Computed values

When AlTa2C MAX phase (space group P6_3/mmc, No. 194) is calculated with HSE06, the unit-cell volume (Z = 2) is 113.8 Å³.
When Ag2CaSnCl6 (space group R3) is calculated with MACE-MPA-0 (machine-learned potential), the cell volume (hexagonal axes, Z = 3) is 826.7 Å³ and the volume per atom is 27.56 Å³.
When CoCdNa2O4 (space group I-4, No. 82) is calculated with r2SCAN+U, the unit cell volume (16 atoms) is 206.9 Å³.
When ZrLa2O5 (space group C2/c, No. 15) is calculated with HSE06, the unit cell volume is 487.4 Å³ and the number of formula units Z is 4.
When AlCdAuTe3 (space group Cm, No. 8) is calculated with r2SCAN, the cell volume V (Z = 2) is 381.4 Å³.
When Bi2Pd2Ba (space group P4/mmm, No. 123) is calculated with PBE, the unit cell volume is 146.0 Å³ and the number of atoms in the cell is 5.
When SnHf3O8 (space group P-43m, No. 215) is calculated with Hartree-Fock, the cell volume V (Z = 1) is 131.5 Å³.
We ran r2SCAN on MnIrSi (space group Pnma) and found that its unit cell volume is 170.8 Å³ and its number of formula units Z is 4.